{"formula": "monoclinic Fe2AsP", "sg": "P2_1/m", "xc": "DFT-r2SCAN", "cell volume V [Å³]": 101.1, "number of formula units Z": 2, "volume per atom [Å³]": 12.64}
{"formula": "trigonal ordered ZnCl1.5Br0.5", "sg": "P3m1", "xc": "PBE+D3(BJ)", "unit-cell volume (6 atoms) [Å³]": 133.6}
{"formula": "tetragonal MgRbSb", "sg": "P4/nmm", "xc": "DFT-PBEsol", "cell volume V (Z = 2) [Å³]": 199.2}
{"formula": "orthorhombic PbLaLiP2", "sg": "Pmmm", "xc": "DFT-PBEsol", "cell volume [Å³]": 106.3, "number of formula units Z": 1, "volume per atom [Å³]": 21.26}